Simulation summary

DFT (PBEsol) predicts that Zn7Se5Te2 in R3m has a unit cell volume (hexagonal axes, 42 atoms) of 1004 Å³.

DFT (LDA) gives Au1 K1 Zn2 in R-3m, No. 166 a unit cell volume (hexagonal axes, 12 atoms) of 287.5 Å³ and a volume per atom of 23.96 Å³.

HISS gives Bi1 H2 Sr2 in I4/mmm, No. 139 a unit cell volume of 233.4 Å³ and a number of atoms in the cell of 10.

DFT (PBEsol) predicts that Sc2 Se2 Te1 in Immm, No. 71 has a unit cell volume of 258.0 Å³ and a number of atoms in the cell of 10.